Simulation summary

Task: estimate the r²SCAN result for AuI$_{2}$Li$_{4}$N [Immm, no. 71].
Answer: volume of the conventional unit cell 340.8 Å³ and number of atoms in the cell 16

Q: What does PBE give for PdPtSbAs [P3m1]?
A: The cell volume (4 atoms) is 79.00 Å³.

Q: What does PBEsol give for KNaPH [P3m1]?
A: The unit cell volume (Z = 1) is 88.72 Å³.

Q: What does optB88-vdW give for beta-dipotassium sulfate?
A: The unit cell volume is 427.8 Å³ and the number of atoms in the cell is 28.

Task: estimate the r2SCAN+rVV10 result for Cs$_{2}$O$_{2}$Zn [I4/mmm, no. 139].
Answer: volume of the conventional unit cell 259.9 Å³ and number of atoms in the cell 10

Q: What does MACE-MPA-0 (machine-learned potential) give for MgSb$_{2}$Si [Pna2$_{1}$, no. 33]?
A: The cell volume V is 497.5 Å³ and the number of atoms in the cell is 16.

Q: What does MACE-MPA-0 (machine-learned potential) give for LaSi$_{2}$Sr [Pmc2$_{1}$, no. 26]?
A: The cell volume V (8 atoms) is 210.2 Å³ and the volume per atom is 26.27 Å³.

Task: estimate the PBEsol result for LaPtO4 [P-1].
Answer: volume of the conventional unit cell 84.49 Å³ and number of atoms in the cell 6

Q: What does r²SCAN give for Ag$_{2}$HfZr$_{3}$ [P4mm, no. 99]?
A: The cell volume is 126.5 Å³ and the number of formula units Z is 1.

Task: estimate the r²SCAN result for LiLu(CO3)2 [R-3].
Answer: conventional cell volume (hexagonal axes, 30 atoms) 311.1 Å³ and volume per atom 10.37 Å³

Q: What does MACE-MPA-0 (machine-learned potential) give for Ga$_{3}$IrNi$_{12}$ [P4/mmm, no. 123]?
A: The unit-cell volume (Z = 1) is 185.2 Å³ and the volume per atom is 11.58 Å³.

Task: estimate the r²SCAN result for CaB$_{4}$ (calcium tetraboride) [Pnma, no. 62].
Answer: volume of the conventional unit cell 196.8 Å³ and number of formula units Z 4

Q: What does SevenNet-0+D3(BJ) (machine-learned potential) give for CaGa2AsPO7 [R3]?
A: The unit-cell volume (hexagonal axes) is 538.8 Å³, the number of atoms in the cell is 36 and the volume per atom is 14.97 Å³.

Task: estimate the r²SCAN result for chalcopyrite MgSiP2 [I-42d].
Answer: unit cell volume (Z = 4) 333.8 Å³ and volume per atom 20.86 Å³

Q: What does r²SCAN give for CaCeLi$_{2}$S$_{4}$ [P2/m, no. 10]?
A: The cell volume V is 168.2 Å³ and the number of atoms in the cell is 8.

Q: What does r2SCAN+rVV10 give for AgBiGeTe$_{3}$ [Imm2, no. 44]?
A: The unit cell volume (Z = 2) is 338.6 Å³ and the volume per atom is 28.22 Å³.